Y$_3$C in Immm by HSE06 => volume of the conventional unit cell (Z = 2) 206.4 Å³, volume per atom 25.80 Å³